With DFT (r2SCAN), we obtain for SrCdB2O5 (C2/c) a frequency of the most intense IR-active phonon of 1112 cm-1, an IIR of the strongest band of 1876 km/mol, a summed IR intensity ΣI_IR of 6765 km/mol and a wavenumber of the highest-lying longitudinal polar phonon of 1441 cm-1.
Calculations on the Zr-Fe-Pd-Bi compound Zr2FePdBi2 (I-42d) with r2SCAN with spin–orbit coupling yield a r²SCAN energy gap with spin-orbit interaction of 0.76 eV.
With DD-RSH-CAM, we obtain for In on Si's site in β-Si3N4 (P63/m) (remark: further charges may be stable) an E_ZPL (electron capture, initial charge 0) of 5.48 eV, a reorganization energy for electron capture by the q = 0 defect of 0.99 eV, an average phonon energy ⟨ħω⟩ for electron trapping at a defect of charge 0 of 87 meV, a Huang–Rhys factor (lower bound) for electron capture in the 0 charge state of 11.5, a classical nonradiative multiphonon (NMP) barrier for electron capture in charge state 0 of 5.05 eV and a peak emission energy Eem for electron capture at charge 0 (if radiative) of 4.48 eV.
Calculations on NiCrTe3 (nickel chromium telluride) (R-3) with r2SCAN with spin–orbit coupling yield a spin contribution to the magnetization of 0.40 T.
Calculations on BeZnGe2As4 (I-4) with phonons at Γ and the response to a field (r2SCAN) yield a static relative permittivity supplied to AMSET of 13.5 and an effective polar optical phonon energy of 33 meV.
With DFT (r2SCAN), we obtain for SrRhTeO6 (P-31c) a square root of the per-axis mean-square displacement (MSD) of Sr at 0 K of 0.041 Å, a square root of the per-axis mean-square displacement (MSD) of Rh at 0 K of 0.031 Å, a square root of the per-axis mean-square displacement (MSD) of Te at 0 K of 0.030 Å and a square root of the per-axis mean-square displacement (MSD) of O at 0 K of 0.057 Å.
With r2SCAN+U, we obtain for ZnScCrO4 (zinc scandium chromium oxide) (Imma) (at 300 K) a cubic force at classical thermal amplitudes (% of harmonic) of 16, a Γ_4ph as a percentage of Γ_total for heat-carrying phonons of 5 and a 100 × κC/(κP + κC) of 1.
With DFT (PBEsol), we obtain for BaMgHfSe4 (barium magnesium hafnium selenide) (P4/nbm) a static k value of 8.
With hybrid DFT (HSE06), we obtain for Mg2VF6 (P42/mnm) a computed energy gap of 3.9 eV.
With DFT (r2SCAN), we obtain for the Pt-Ga compound Pt2Ga (P6_3/mmc) an interband part of Im ε(ω) at a photon energy of 0.5 eV of 40, an interband part of Im ε(ω) at a photon energy of 0.75 eV of 33, an interband part of Im ε(ω) at a photon energy of 1 eV of 30, an interband part of Im ε(ω) at a photon energy of 1.25 eV of 30, an interband part of Im ε(ω) at a photon energy of 1.5 eV of 21 and an interband part of Im ε(ω) at a photon energy of 2 eV of 24.
With DFT (r2SCAN), we obtain for the B2 HoAu (111) surface (terminated by a half layer of Au, with Ho beneath) a surface relaxation Δz of the outer Au atoms (relative to the slab center, outward positive) of -0.40 Å.
Calculations on ZrSn2S5Se (Cm) with r2SCAN+rVV10 (remark: doubtful) yield a directionally averaged hole effective mass (harmonic mean) of 0.413 m₀.
With r2SCAN+rVV10, we obtain for SnTeSe (C2/m) (at 600 K) a κL along a of 0.82 W/m·K, a lattice thermal conductivity κl in the b direction of 2.2 W/m·K and a lattice thermal conductivity along the c axis of 2.2 W/m·K.
With r2SCAN+rVV10, we obtain for Cs2CaGeI6 (P4/mmm) an energy separation between the two highest valence bands of 0.65 eV.
With DFT (r2SCAN), we obtain for the (130) surface plane of Hf-Ir-Zn compound HfIrZn (Cmcm) a work function φ of 4.0 eV.
With DFT (r2SCAN), we obtain for La6Pt3Te (lanthanum platinum telluride) (P2_1/m) a plasma frequency of 1.56 eV, a root-mean-square Fermi velocity of 1.79 ×10⁵ m/s, a ρ0λ product of 39.4 ×10⁻¹⁶ Ω m², a lowest free-carrier plasma energy of 1.18 eV, an ωp,max of 1.80 eV and a ρ0λ along the best axis of 30.9 ×10⁻¹⁶ Ω m².
With r2SCAN with spin–orbit coupling, we obtain for Sc2ZrTiO (scandium zirconium titanium oxide) (P4/mmm) an anisotropy constant K of -0.079 MJ/m³ and a magnetic anisotropy energy (MAE) of -0.044 meV per magnetic atom.
With HSE06 with spin–orbit coupling, we obtain for CB electrons in K2NaInP2 (potassium sodium indium phosphide) (Ibam) a maximum PF/τ at 300 K of 7.6 ×10¹⁰ W/(m K² s), a maximum PF/τ at 600 K of 28 ×10¹⁰ W/(m K² s) and a maximum PF/τ at 900 K of 49 ×10¹⁰ W/(m K² s).
Calculations on the Hf-Zr-Cu compound Hf2ZrCu (P4/mmm) with DFT (r2SCAN) yield a DOS near EF (about ±0.2 eV) of 0.768 states/eV per atom, a mean Fermi velocity ⟨vF⟩ of 2.805 10⁵ m/s, a directionally averaged bare plasma frequency of 3.078 eV, a ħω_p,ab of 3.440 eV, a ħω_p,c of 2.182 eV and a ρ0λ averaged over transport directions of 19.27 10⁻¹⁶ Ω m².
Calculations on magnesium metastannate (I4/mcm) with DFT (r2SCAN) yield an average Bader volume per Mg atom of 6.2 Å^3, an average Bader volume per Sn atom of 9.2 Å^3 and an average Bader volume per O atom of 14.5 Å^3.
With Meep, on r2SCAN with the gap of HSE06, we obtain for Li14Mg4Cd2ZnSi7Te28 (I-4) (gap: HSE06, wavelength: 248, period: 100, width: 30, height: 150) (remark: a lower bound) a wire-grid extinction ratio (ER) at λ = 248 nm of 66.1 dB.
Calculations on the (100) surface plane of Ir-Pd-Zn-Sn compound IrPdZnSn (I-4m2) (8.3 Å film) with DFT (PBEsol) yield a surface energy γ of 1.4 J/m2.
With r2SCAN and r2SCAN+rVV10, we obtain for caesium bismuth bromide (P-3m1) an electronic part of the relative permittivity (εel) of 3.89, an ionic dielectric constant of 5.63, an optical index n of 1.97, a double refraction of 0.005, a R (below Eg) of 0.107 and an αel of 62.0 Å³ per formula unit.
With DFT (r2SCAN), we obtain for Ce3AlTiS7 (cerium aluminum titanium sulfide) (P6_3) a magnetisation μ0M of 0.21 T.